Compound; Space group; System; Functional; Remark; Result
GaAuY; C2/m; -; r2SCAN; -; "average DOS within approximately ±0.2 eV of the Fermi level 0.349 states/eV per atom; Voigt–Reuss–Hill shear modulus 51.72 GPa; VRH Young's modulus 132.3 GPa; Poisson's ratio from the Hill-averaged bulk and shear moduli 0.279; longitudinal acoustic velocity (polycrystalline average) 4.207 km/s; polycrystalline shear wave velocity 2.328 km/s"
Al6ZnCa2; C2/m; -; LDA; -; average DOS within approximately ±0.2 eV of the Fermi level 0.372 states/eV per atom
AgSrBa2; Pnma; (100)-oriented surface, 8.5 Å thin film; PBEsol; -; average DOS within approximately ±0.2 eV of the Fermi level 1.214 states/eV per atom
RhYP; P-62m; -; optB88-vdW; -; average DOS within approximately ±0.2 eV of the Fermi level 0.724 states/eV per atom
RbBaAgVSe4; I-4; -; MGGAC; -; "average DOS within approximately ±0.2 eV of the Fermi level 0.132 states/eV per atom; DOS spin polarization near EF 98.77 %; largest atomic spin magnetic moment 1.209 Bohr magnetons"
Al4IrSrSi2; P4/mmm; with the lattice vectors of CaIrAl4Si2; HSE06; -; average DOS within approximately ±0.2 eV of the Fermi level 0.157 states/eV per atom
Sn4Ag2Au; C2/m; +1.5% (001) biaxial strain; HSE12s; -; average DOS within approximately ±0.2 eV of the Fermi level 0.338 states/eV per atom
CdCa; Pnma; -; PBEsol; -; average DOS within approximately ±0.2 eV of the Fermi level 0.843 states/eV per atom
Pt5Ge; C2/m; (110)-oriented surface, 13.4 Å thin film; BEEF-vdW; -; average DOS within approximately ±0.2 eV of the Fermi level 0.867 states/eV per atom
RhPdCu6; P4/mmm; -; GAM; doubtful; average DOS within approximately ±0.2 eV of the Fermi level 0.628 states/eV per atom
Mn2Cu3; I4/mmm; -; r2SCAN; not the ground state; "average DOS within approximately ±0.2 eV of the Fermi level 0.381 states/eV per atom; DOS spin polarization near EF -19.53 %; largest atomic spin magnetic moment 3.949 Bohr magnetons"
NiTa7; I4/mmm; -; vdW-DF2; -; average DOS within approximately ±0.2 eV of the Fermi level 0.837 states/eV per atom